Calculations on TaW₃Mo₄ [Pmmm] with r2SCAN yield a ΔE_hull of 1 meV/atom, a cohesive energy per atom of 6.88 eV atom⁻¹, a D(E_F) of 0.44 per eV per atom, an unrenormalized Sommerfeld coefficient γ_0 of 8.24 mJ/(mol K²), a D_calc of 14.5 g/cc and an E_form (SOC) of -0.076 eV atom⁻¹.
Calculations on SrCaNiSi [R3m] with r²SCAN+rVV10 yield a ΔE_hull of 71 meV/atom, a cohesive energy per atom of 3.88 eV atom⁻¹, a D(E_F) of 0.76 per eV per atom, an unrenormalized Sommerfeld coefficient γ_0 of 7.16 mJ/(mol K²) and a D_calc of 3.19 g/cc.
With r2SCAN, we obtain for Zr₆FeZn [C2/m] a ΔE_hull of 113 meV/atom, a cohesive energy per atom of 5.04 eV atom⁻¹, a D(E_F) of 0.78 per eV per atom, an unrenormalized Sommerfeld coefficient γ_0 of 14.80 mJ/(mol K²) and a D_calc of 6.82 g/cc.
With r²SCAN+U, we obtain for MnSb2O4 [P42/mbc] a constant-volume heat capacity at 50 K of 35.0 J/(mol K), a constant-volume heat capacity at 100 K of 72.8 J/(mol K), a constant-volume heat capacity at 200 K of 118.3 J/(mol K), a constant-volume heat capacity at 298 K of 141.4 J/(mol K), a constant-volume heat capacity at 600 K of 164.5 J/(mol K) and a constant-volume heat capacity at 1000 K of 170.8 J/(mol K).
With PBEsol+DMFT, we obtain for Mo5Ru3 [Cmmm] an electronic heat capacity coefficient of 22.448 mJ/(mol K²).
With r²SCAN+U, we obtain for Ag₂MnTeO₆ [R3] a constant-volume heat capacity at 50 K of 47 J/(mol K), a constant-volume heat capacity at 100 K of 90 J/(mol K), a constant-volume heat capacity at 200 K of 154 J/(mol K), a constant-volume heat capacity at 298 K of 192 J/(mol K), a constant-volume heat capacity at 600 K of 232 J/(mol K) and a constant-volume heat capacity at 1000 K of 243 J/(mol K).
With PBEsol, we obtain for CrAl₅ [P6₃22] a frequency of the lowest Γ-point optical mode (negative values denote imaginary frequencies) of 152.1 cm⁻¹, a coefficient of linear expansion at 300 K averaged over the three principal axes of 12.03 10⁻⁶/K, a CTE perpendicular to c at 300 K of 12.62 10⁻⁶/K, a CTE ∥ c at 300 K of 10.85 10⁻⁶/K, a thermodynamic Grüneisen parameter γ_th at 300 K of 1.685 and a C_p at 300 K of 134.04 J/(mol K).
Calculations on La4CoInSn [Cmcm] with r2SCAN yield a ΔE_hull of 96 meV/atom, a cohesive energy per atom of 4.18 eV atom⁻¹, a D(E_F) of 0.75 per eV per atom, an unrenormalized Sommerfeld coefficient γ_0 of 12.32 mJ/(mol K²), a D_calc of 6.32 g/cc and an E_form (SOC) of -0.454 eV atom⁻¹.
With r2SCAN, we obtain for Sr₂LaPd₄Ge₄ [Immm] a ΔE_hull of 0.0 meV/atom, a cohesive energy per atom of 4.43 eV atom⁻¹, a D(E_F) of 0.47 per eV per atom, an unrenormalized Sommerfeld coefficient γ_0 of 12.2 mJ/(mol K²) and a D_calc of 7.17 g/cc.
Calculations on V₄SiSe₈ [F4̄3m] with r2SCAN yield a ΔE_hull of 40 meV/atom, a cohesive energy per atom of 4.20 eV atom⁻¹, a D(E_F) of 0.06 per eV per atom, an unrenormalized Sommerfeld coefficient γ_0 of 1.9 mJ/(mol K²) and a D_calc of 5.32 g/cc.
With r2SCAN, we obtain for Ru₄HfSi₃ [Im3̄m] a coefficient of linear expansion at 300 K averaged over the three principal axes of 9.706 10⁻⁶/K, a thermodynamic Grüneisen parameter γ_th at 300 K of 2.757, a C_p at 300 K of 184.88 J/(mol K) and a S(298.15 K) of 216.32 J/(mol K).
With PBEsol+DMFT, we obtain for ScCr2Ge2 [I4/mmm] an electronic heat capacity coefficient of 48.840 mJ/(mol K²).
Calculations on Rb₂ZrF₆ [P3̄m1] with r2SCAN yield a constant-volume heat capacity at 50 K of 80.1 J/(mol K), a constant-volume heat capacity at 100 K of 133.2 J/(mol K), a constant-volume heat capacity at 200 K of 179.1 J/(mol K), a constant-volume heat capacity at 298 K of 198.9 J/(mol K), a constant-volume heat capacity at 600 K of 216.9 J/(mol K) and a constant-volume heat capacity at 1000 K of 221.4 J/(mol K).
Calculations on Rh₈CoNi [P2/m] with PBEsol+DMFT yield an electronic heat capacity coefficient of 70.68 mJ/(mol K²).
With r2SCAN, we obtain for Ca₂Au₆In₃ [Cmmm] a ΔE_hull of 109 meV/atom, a cohesive energy per atom of 3.38 eV atom⁻¹, a D(E_F) of 0.37 per eV per atom, an unrenormalized Sommerfeld coefficient γ_0 of 9.6 mJ/(mol K²), a D_calc of 10.72 g/cc and an E_form (SOC) of -0.472 eV atom⁻¹.
Calculations on SrSc5In3 [P63/mcm] with r2SCAN yield a ΔE_hull of 108 meV/atom, a cohesive energy per atom of 3.60 eV atom⁻¹, a D(E_F) of 0.75 per eV per atom, an unrenormalized Sommerfeld coefficient γ_0 of 16.02 mJ/(mol K²) and a D_calc of 4.87 g/cc.